Computed values

[r2SCAN+rVV10] C₂₀H₁₃N₃OS (P1̄, #2): field gradient Vzz (O) = 17.3 ×10²¹ V/m², field gradient's asymmetry (O) = 0.70, quadrupole coupling size (O) = 10.7 MHz, highest NQR line (O) = 2.98 MHz, field gradient Vzz (S) = 19.7 ×10²¹ V/m², field gradient's asymmetry (S) = 0.03
[r²SCAN] La₂ZrS₅ (Pnma, #62), (001) slab, 3 S termination above S, Zr, La₂S, La₂S, Zr, S, 3 S and 2 S, from the bulk band edges: surface ionization energy = 5.92 eV
[r²SCAN] RbHg₂O₂ (P1̄, #2): energy above hull = 43 meV/atom, cohesive energy = 2.17 eV/atom, density = 7.58 g/cm³, formation energy with spin-orbit coupling = -0.708 eV/atom
[r2SCAN+rVV10] Y₄AgTe₃ (Cmmm, #65): absorption of a small sphere in water (400 to 700 nm) = 22 μm²/μm³, absorption of a small sphere in water (700 to 1350 nm) = 11 μm²/μm³
[r2SCAN+rVV10] SrGeAs₂ (I4̄2d, #122): field gradient Vzz (Sr) = 5.14 ×10²¹ V/m², field gradient's asymmetry (Sr) = 0.00, quadrupole coupling size (Sr) = 37.9 MHz, highest NQR line (Sr) = 6.32 MHz, field gradient Vzz (Ge) = 5.92 ×10²¹ V/m², field gradient's asymmetry (Ge) = 0.00
[r²SCAN] SrMg₂P₂ (P3̄m1, #164), (101̄1) slab, Mg termination above P: outer atoms move out from slab middle (Mg) = -0.31 Å
[r²SCAN] NiCuSi (P2₁/m, #11): permittivity at 633 nm (ε1) = -9.0, permittivity at 633 nm (ε2) = 15
[r2SCAN+rVV10] Y8As3PTe4 (R-3m): band centre from the Fermi level (filled shells, P 3p) = -3.44 eV, electrons per atom (filled shells, Te 5s) = 1.6, band centre from the Fermi level (filled shells, Te 5s) = -12.45 eV, electrons per atom (filled shells, Te 5p) = 4.6, band centre from the Fermi level (filled shells, Te 5p) = -4.07 eV
[HSE] Li₆LaAs₃ (P6₃mc, #186): theoretical least direct gap = 1.36 eV, theoretical band gap with spin-orbit coupling = 0.66 eV
[r2SCAN+rVV10 with HSE06 band edges] Aea2 Si2CN4(100) on P42/mnm TiO2(100): valence offset (film less substrate) = 0.975 eV, conduction offset (film less substrate) = 3.37 eV
[r²SCAN] Ir2GeSi (P21/c): reflectance (450 nm) = 43 %, reflectance (550 nm) = 40 %, reflectance (633 nm) = 37 %, reflectance (650 nm) = 37 %
[r²SCAN] Sr₃Au₂P₄ (C2/m, #12): mean Bader basin volume (Sr) = 18.5 Å³, mean Bader basin volume (Au) = 26.4 Å³, mean Bader basin volume (P) = 23.8 Å³